trigonal Al2Ge2La (No. 164), +1% uniaxial strain along [0001] by MACE-MPA-0 (machine-learned potential) -> energy relative to the unstrained structure 0.382 meV atom⁻¹, uniaxial stress σ (positive in tension) 0.527 GPa